First-principles data

Calculations on Mg6W (space group Fm-3m, #225) with PBEsol yield an atomic volume of 21.6 Å³/atom.
Calculations on NpRb3F8 (space group I4/mmm, #139) with r2SCAN+U yield an atomic volume of 19.1 Å³/atom.
With r²SCAN, we obtain for CaBaTe4 (space group P4/nbm, #125) an atomic volume of 35.4 Å³/atom.
With rev-vdW-DF2, we obtain for AuCuTlRbI4 (space group C2, #5) an atomic volume of 38.8 Å³/atom.
Calculations on Ra2OI2 (space group Ibam, #72) with r2SCAN+rVV10 yield an atomic volume of 38.1 Å³/atom.
With r²SCAN, we obtain for RuSrAsF (space group P4/nmm, #129) an atomic volume of 18.3 Å³/atom.
Calculations on ZnCu2Sc (space group P6_3/mmc, #194) with r²SCAN yield an atomic volume of 15.1 Å³/atom.
With r²SCAN, we obtain for La2Rh3Ga (space group R-3m) an atomic volume of 19.1 Å³/atom.
With r²SCAN, we obtain for Pt5Si3 (space group C2/m, #12) an atomic volume of 16.8 Å³/atom.
Calculations on SnCdBeSiP4 (space group I-4, #82) with PET-OMat-S (machine-learned potential) yield an atomic volume of 21.1 Å³/atom.
With r²SCAN, we obtain for Ba3In2Ge4 (space group P31m) an atomic volume of 30.5 Å³/atom.
Calculations on Ca2Ag2Zn (space group P4/mbm) with r²SCAN yield an atomic volume of 24.1 Å³/atom.
With PBEsol, we obtain for W2VTi (space group P4/mmm, #123) an atomic volume of 14.8 Å³/atom.
Calculations on EuFrCl3 (space group I4/mcm, #140) with r2SCAN+rVV10 yield an atomic volume of 34.6 Å³/atom.
Calculations on MnTl2SnPo4 (space group I-42m) with r2SCAN+rVV10 yield an atomic volume of 33.8 Å³/atom.
With r²SCAN, we obtain for AuPtTaMg (space group P4/mmm, #123) an atomic volume of 16.7 Å³/atom.